When In4Sn3 intermetallic (#166) is calculated with DFT-r2SCAN, the E_coh per atom is 2.69 eV per atom, the total density of states (TDOS) at EF is 0.51 per eV per atom, the γ_bare is 8.40 mJ/(mol K²), the crystal density is 6.76 g/cm3 and the heat of formation with spin-orbit effects included is 0.072 eV per atom.

We ran DFT-r2SCAN on YCo intermetallic (#62) and found that its energy above hull (E_hull) is 24 meV atom⁻¹, its E_coh per atom is 4.52 eV per atom, its total density of states (TDOS) at EF is 0.57 per eV per atom, its γ_bare is 2.70 mJ/(mol K²) and its crystal density is 5.85 g/cm3.

We ran DFT-r2SCAN on Ag6Al5 intermetallic (#1) and found that its energy above hull (E_hull) is 44 meV atom⁻¹, its E_coh per atom is 3.20 eV per atom, its total density of states (TDOS) at EF is 0.30 per eV per atom, its γ_bare is 7.7 mJ/(mol K²) and its crystal density is 7.19 g/cm3.

We ran r2SCAN+rVV10 on PbZrO3 (R-3) and found that its vib. entropy (50 K) is 16.0 J/(mol K), its vib. entropy (100 K) is 42.0 J/(mol K), its vib. entropy (200 K) is 89.0 J/(mol K), its vib. entropy (298 K) is 126.5 J/(mol K), its vib. entropy (600 K) is 204.5 J/(mol K) and its vib. entropy (1000 K) is 266.0 J/(mol K).

When yttrium molybdenum carbide (Y5Mo2C7) (#65) is calculated with DFT-r2SCAN, the energy above hull (E_hull) is 0.0 meV atom⁻¹, the E_coh per atom is 6.55 eV per atom, the total density of states (TDOS) at EF is 0.24 per eV per atom, the γ_bare is 8.0 mJ/(mol K²) and the crystal density is 5.85 g/cm3.

We ran DFT-r2SCAN on V6GaAl intermetallic (#200) and found that its energy above hull (E_hull) is 62 meV atom⁻¹, its E_coh per atom is 4.52 eV per atom, its total density of states (TDOS) at EF is 0.91 per eV per atom, its γ_bare is 17.12 mJ/(mol K²) and its crystal density is 5.94 g/cm3.

When Ba2SrSi6O12N2 (P-3) is calculated with DFT-r2SCAN, the vib. entropy (50 K) is 32 J/(mol K), the vib. entropy (100 K) is 110 J/(mol K), the vib. entropy (200 K) is 267 J/(mol K), the vib. entropy (298 K) is 398 J/(mol K), the vib. entropy (600 K) is 706 J/(mol K) and the vib. entropy (1000 K) is 973 J/(mol K).

We ran PBEsol+DMFT on rhenium iron germanide (ReFe6Ge6) (#191) and found that its Sommerfeld constant is 241.2 mJ/(mol K²).